Calculated properties

r2SCAN with spin–orbit coupling run on CdCu2GeSe2S2 (space group C2, monoclinic), valence-band holes (remark: The undoped crystal's own electrons and holes change the coefficient by 10 μV/K or more up to 10¹⁸ per cm³ at 600 K and up to 10¹⁹ at 900 K, and the second set's often at heavier doping and lower temperature too. Those values, of which some even have their sign reversed, hang on the gap, and on giving electrons and holes the same relaxation time. r2SCAN usually makes a gap too narrow. HSE06 gives these bands a gap of 1.18 eV) finished: 900 K Seebeck coefficient when doped to 1e+18 carriers per cubic centimeter = -127 uV/K, 900 K Seebeck coefficient when doped to 1e+19 carriers per cubic centimeter = 264 uV/K, 900 K Seebeck coefficient when doped to 1e+20 carriers per cubic centimeter = 349 uV/K, 900 K Seebeck coefficient when doped to 1e+21 carriers per cubic centimeter = 173 uV/K
HSE06 with spin–orbit coupling run on Nb4Li2O11 (space group C2/m, monoclinic), valence-band holes (remark: The holes are so heavy that they may hop rather than move in bands, which the calculation assumes) finished: 900 K Seebeck coefficient when doped to 1e+18 carriers per cubic centimeter = 830 uV/K, 900 K Seebeck coefficient when doped to 1e+19 carriers per cubic centimeter = 632 uV/K, 900 K Seebeck coefficient when doped to 1e+20 carriers per cubic centimeter = 434 uV/K, 900 K Seebeck coefficient when doped to 1e+21 carriers per cubic centimeter = 234 uV/K
r2SCAN with spin–orbit coupling run on Cs3B12H12Cl (space group R-3m, rhombohedral), n-type conduction finished: 900 K Seebeck coefficient when doped to 1e+18 carriers per cubic centimeter = -579 uV/K, 900 K Seebeck coefficient when doped to 1e+19 carriers per cubic centimeter = -384 uV/K, 900 K Seebeck coefficient when doped to 1e+20 carriers per cubic centimeter = -208 uV/K, 900 K Seebeck coefficient when doped to 1e+21 carriers per cubic centimeter = -86 uV/K
HSE06 with spin–orbit coupling run on Mg3NF3 (space group Pm-3m, cubic), valence-band holes finished: 900 K Seebeck coefficient when doped to 1e+18 carriers per cubic centimeter = 842 uV/K, 900 K Seebeck coefficient when doped to 1e+19 carriers per cubic centimeter = 644 uV/K, 900 K Seebeck coefficient when doped to 1e+20 carriers per cubic centimeter = 446 uV/K, 900 K Seebeck coefficient when doped to 1e+21 carriers per cubic centimeter = 257 uV/K